Simulation summary

Within DFT (r2SCAN), beta-CrHgO4 is found to have a bulk modulus divided by modulus of rigidity of 6.66, a longitudinal sound velocity vL of 3.18 km s⁻¹, a shear-wave speed cs of 1.12 km s⁻¹, an average acoustic velocity of 1.28 km s⁻¹, a ΘD of 154 K and a κL,min of 0.50 W/mK.
CHf2N3Nb2 [#65] was studied in DFT (r2SCAN), where its ρ_calc equals 10.86 g/cm³, its mean NN distance equals 2.199 angstrom, its a equals 6.368 angstrom, its cell parameter along the b axis equals 9.008 angstrom, its cell parameter along the c axis equals 3.182 angstrom and its Nb-site bond length averaged over the 6 nearest neighbours equals 2.254 angstrom.
AuGa2Ti [#123] was studied in hybrid DFT (HSE06), where its formation energy per atom equals -0.43 eV/atom.
Within DFT (r2SCAN), OsSn [#198] is found to have a ρ_calc of 14.74 g/cm³, a formation energy with respect to competing phases of 457 meV/atom and a cohesive energy of 5.23 eV/atom.
Within r2SCAN+rVV10, B4Ba7S13 [#15] is found to have a mean atoms-in-molecules (AIM) charge on Ba of 1.50 e, a mean atoms-in-molecules (AIM) charge on B of 1.72 e and a mean atoms-in-molecules (AIM) charge on S of -1.34 e.
Ag3S3TaTe [#160] was studied in DFT (r2SCAN), where its V/N equals 28.9 Å3/atom.
BaSrW2O8 [I-4m2] was studied in r2SCAN shifted to the HSE06 gap, where its absorption threshold for vertical transitions at α = 1 μm⁻¹ equals 6.25 eV, its theoretical blueshift of the absorption onset from the bandgap equals 0.13 eV, its absorption threshold for vertical transitions at α = 10 μm⁻¹ equals 6.64 eV, its direct contribution to the absorption coefficient at 589 nm equals 0.00 per μm and its ideal solar cell efficiency η (thickness L = 0.5 μm, direct absorption) equals 0.0 %.
Within r2SCAN+rVV10, C4H10N8NiS2 [#15] is found to have a ΔE_hull of 55 meV/atom, a cohesive energy of 4.37 eV/atom and a ρ_calc of 2.05 g/cm³.